{"formula": "ScCrH2", "sg": "Pmmm, No. 47", "xc": "r²SCAN", "remark": "doubtful: it includes the strain energy of another functional's geometry", "formation enthalpy [eV/atom]": -0.20}
{"formula": "KCuF4", "sg": "Cmc2_1, No. 36", "xc": "r²SCAN+rVV10", "formation enthalpy [eV/atom]": -2.22}
{"formula": "Ba2CuSe", "sg": "P3m1", "xc": "r²SCAN", "formation enthalpy [eV/atom]": -1.16}
{"formula": "Ba3Al4Si2", "sg": "Cmcm, No. 63", "case": "spin polarization neglected", "xc": "r²SCAN", "formation enthalpy [eV/atom]": -0.41}